Computed values

Formula & Symmetry & Case & Method & Remark & (+1/-1) defect level above the top of the valence band [eV] & (+1/-1) defect level below the bottom of the conduction band [eV] \\
\hline
Cu2AlBS4 & I-4 & Mg on Cu's site, site 2c at 0 0.5 0.25 & HSE06 & further charges may be stable & 2.73 & 0.27 \\